DFT results

Compound; Space group; Theory; Result
NbRu2Co3; P3m1; GGA-PBEsol; "unit cell volume 75.36 Å³; number of atoms in the cell 6"
B2 ZnY; -; GGA-PBE; "unit cell volume 45.87 Å³; number of formula units Z 1"
tetragonal Ag2SnCl6; P4/mnc; MACE-MPA-0 (machine-learned potential); unit cell volume (18 atoms) 532.7 Å³
FeCoPd2; F-43m; r2SCAN meta-GGA; "unit cell volume (Z = 4) 218.3 Å³; volume per atom 13.64 Å³"
hexagonal Zn2GaO2N; P63mc; r2SCAN+rVV10; "unit cell volume 138.5 Å³; number of formula units Z 2"
rhombohedral CoRhF6; R-3; r2SCAN meta-GGA; unit cell volume (hexagonal axes, 24 atoms) 284.2 Å³
hexagonal cobalt monosilicide (CoSi); P-62m; r2SCAN meta-GGA; unit cell volume (Z = 3) 73.62 Å³
triclinic C8H14N2O2; P-1; r2SCAN+rVV10; "unit cell volume 412.4 Å³; number of formula units Z 2"
monoclinic ordered CuIn0.5Al0.5O2; P2/m; GGA-PBEsol; "unit cell volume 94.00 Å³; number of atoms in the cell 8"
orthorhombic lanthanum orthoniobate (LaNbO4); Cmc21; HSE06 hybrid DFT; unit cell volume (24 atoms) 326.8 Å³
hexagonal Ta3BAs2; P63/mmc; GGA-PBE; "unit cell volume (12 atoms) 189.4 Å³; volume per atom 15.78 Å³"
Sr3Y2Si3; P63/mcm; r2SCAN meta-GGA; unit cell volume (16 atoms) 471.4 Å³